DFT (r2SCAN) run on orthorhombic LaSiAs3 (#33) finished: average volume of lanthanum atoms by Bader partitioning = 22.4 Å^3, average volume of silicon atoms by Bader partitioning = 12.6 Å^3, average volume of arsenic atoms by Bader partitioning = 29.0 Å^3
r²SCAN+U run on Tl2U3TaO12 (P-1) finished: formation energy from the elements = -2.85 eV atom⁻¹
r²SCAN + SOC run on W7MoSe16 (P-6m2), holes (remark: The undoped crystal's own electrons and holes change the coefficient by 10 μV/K or more up to 10¹⁸ per cm³ at 900 K, and the second set's often at heavier doping and lower temperature too. Those values hang on the gap, and on giving electrons and holes the same relaxation time. r2SCAN usually makes a gap too narrow. HSE06 gives these bands a gap of 1.40 eV) finished: (S²σ/τ)_max at T = 300 K subject to abs(S) ≥ 100 μV/K = 7.1 ×10¹⁰ W/(m K² s)
PET-MAD-S 1.6+D3(BJ) (machine-learned potential) run on tetragonal AgGa3As2Se2 (#115) finished: lowest ω_opt(Γ) (< 0 if imaginary) = 35.94 cm^-1
hybrid DFT (HSE06) run on F as an interstitial at the interface of Si0.5Ge0.5 on Si(001), 1.69×10¹⁴ per cm² (remark: the alloy is an ordered stand-in) finished: energy of the interstitial configuration in the interior of silicon, measured from the primary interface site = 0.02 eV, energy difference, interfacial interstitial minus principal interface site = 0.00 eV, interstitial energy in the Si0.5Ge0.5 interior with respect to the main interface site = 0.09 eV
DFT-PBEsol run on cubic CaCu (#221) finished: formation energy from the elements = 0.00 eV atom⁻¹
hybrid DFT (HSE06) run on cubic Fr2RbInF6 (#225) finished: calculated Eg (direct) = 7.64 eV, calculated SOC-corrected band gap = 7.27 eV, calculated min. direct gap (incl. SOC) = 7.41 eV
PBEsol+SOC run on tetragonal CeTeCl (#129) finished: net magnetization = 0.31 μB/atom
DFT (r2SCAN) run on Sr4MnN4 (P-1) finished: m*h (6° off [1−10]) = 1.4 m_0, m*h (5° off [110]) = 2.4 m_0, m* of holes at 5° from the normal to (001) = 8.2 m_0
HSE06 + SOC run on rhombohedral KH3F4 (#167), electrons as charge carriers finished: Seebeck coefficient α for a doping density of 1e+18/cm³ at 900 K = -567 μV K⁻¹, Seebeck coefficient α for a doping density of 1e+19/cm³ at 900 K = -370 μV K⁻¹, Seebeck coefficient α for a doping density of 1e+20/cm³ at 900 K = -183 μV K⁻¹
HSE06 + SOC run on Zn0.1875Cd0.8125Se–AlP0.25Sb0.75 heterointerface, strained to GaSb (110) (remark: this method failed a lab check: barrier for electrons) finished: conduction band offset (second layer relative to the first layer) = 1.014 eV
r²SCAN+rVV10 run on GeS2 (P63mc), (0001) surface finished: surface χ (semilocal DFT) = 5.93 eV, E_vac − E_VBM (semilocal DFT) = 6.61 eV
DFT (r2SCAN) run on trigonal PbCu2SiS4 (#154) finished: main component Vzz of the EFG tensor at Pb = -6.26 ×10²¹ V/m², asymmetry parameter of the electric field gradient at Pb = 0.98, main component Vzz of the EFG tensor at Cu = -2.05 ×10²¹ V/m², asymmetry parameter of the electric field gradient at Cu = 0.45, magnitude of CQ(Cu) = 10.9 MHz, maximum copper nuclear quadrupole resonance (NQR) frequency = 5.65 MHz
RS-DDH run on C28H22O2S4 (P21/c) finished: calculated Eg = 2.04 eV
DFT (r2SCAN) run on Li3RhF6 (R-3) finished: shear modulus G = 21.9 GPa, Young modulus = 58.2 GPa, transverse contraction ratio = 0.33, calculated density = 3.76 g cm⁻³, B = 56.6 GPa, universal anisotropic index = 1.1
DFT (r2SCAN) run on Sc5MnCo6 (Immm) finished: average volume of scandium atoms by Bader partitioning = 10.5 Å^3, average volume of manganese atoms by Bader partitioning = 13.2 Å^3, average volume of cobalt atoms by Bader partitioning = 18.5 Å^3
DFT (r2SCAN) run on monoclinic Bi2CuPtO6 (#14) finished: hull distance = 72 meV/atom, cohesion energy = 4.08 eV atom⁻¹, calculated density = 9.81 g cm⁻³, SOC-corrected formation energy = -0.878 eV atom⁻¹
PBEsol+DMFT run on cubic Co2Ge (#225) finished: largest screened d-shell local moment in the paramagnetic phase = 0.359 μ_B, largest instantaneous d-shell moment m_inst = 1.425 μ_B, mass enhancement m*/m = 1.656
PBEsol+DMFT run on Ni2SnSb (P-6m2), +2.4% biaxial strain in the (0001) plane, other dimensions held finished: largest screened d-shell local moment in the paramagnetic phase = 0.066 μ_B, largest instantaneous d-shell moment m_inst = 0.975 μ_B, mass enhancement m*/m = 1.272
r²SCAN+SOC run on rhombohedral La2AsTe (#166), -0.5% biaxial strain in the (11-20) plane finished: volume = 31.7 Å³/atom
r²SCAN+rVV10 run on AuGeF6 (P-1) finished: C45 = 5.2 GPa, C46 = -10.3 GPa, C56 = -16.8 GPa
DFT (r2SCAN) run on monoclinic ZnScAlSe2Te2 (#5) finished: calculated density = 4.395 g cm⁻³, ⟨dNN⟩ = 2.515 Å, cell length a = 8.063 Å, b-axis length = 12.24 Å, lattice parameter c = 5.811 Å, lattice angle β of the conventional cell = 133.5 degrees
DFT (r2SCAN) run on AlB2-type TiB2 (P6/mmm), Cr substituting for Ti, 12.5% Cr finished: cell length a = 3.020 Å, lattice parameter c = 3.199 Å, average of the 12 shortest interatomic distances from the doping site = 2.357 Å, relative change in volume per atom = -1.088 %
DFT (r2SCAN) run on double perovskite Ca2LaRuO6 finished: hull distance = 83 meV/atom, cohesion energy = 5.78 eV atom⁻¹, calculated density = 5.08 g cm⁻³
r²SCAN+U run on orthorhombic HoCrO3 finished: DOS effective mass md* of the conduction band = 3.9 m_0, CB effective density of states at 300 K = 1.9e+20 cm⁻³, energy separation to the next conduction band of the same spin = 0.00 eV, effective mass (holes) = 3.8 m_0, hole DOS mass mdh = 8.0 m_0, effective valence band density of states (300 K) = 5.7e+20 cm⁻³
r²SCAN+rVV10 run on (105) tetragonal CaNi2Ge2 surface (#139), no spin finished: γ_surf = 1.37 J m-2
r²SCAN + SOC run on trigonal GeAs4Te7 (#164), electrons as charge carriers (remark: The undoped crystal's own electrons and holes change the coefficient by 10 μV/K or more up to 10¹⁸ per cm³ at 300 K, up to 10¹⁹ at 600 K and up to 10²⁰ at 900 K, and the second set's often at heavier doping and lower temperature too. Those values, of which some even have their sign reversed, hang on the gap, and on giving electrons and holes the same relaxation time. r2SCAN usually makes a gap too narrow) finished: Seebeck coefficient α for a doping density of 1e+20/cm³ at 900 K = -161 μV K⁻¹
r²SCAN + SOC run on orthorhombic SrYCuTe2S (#63), p-type carriers (remark: The undoped crystal's own electrons and holes change the coefficient by 10 μV/K or more up to 10¹⁸ per cm³ at 900 K, and the second set's often at heavier doping and lower temperature too. Those values hang on the gap, and on giving electrons and holes the same relaxation time. r2SCAN usually makes a gap too narrow. HSE06 gives these bands a gap of 1.04 eV) finished: maximum PF/τ at 300 K = 6.6 ×10¹⁰ W/(m K² s), maximum PF/τ at 600 K = 16 ×10¹⁰ W/(m K² s), maximum PF/τ at 900 K = 27 ×10¹⁰ W/(m K² s)
hybrid DFT (HSE06) run on triclinic C26H32N4NiO4P2S4 (#2) finished: calculated Eg = 3.70 eV
DFT (r2SCAN) run on tetragonal Cs2Ba2OTe2 (#139) finished: bulk modulus B0 = 23 GPa
PBEsol0 run on rhombohedral Lu6MoO12 finished: calculated Eg = 4.34 eV
DFT-PBEsol run on orthorhombic Mg3HfTi2Ag6 (#65) finished: formation energy from the elements = -0.08 eV atom⁻¹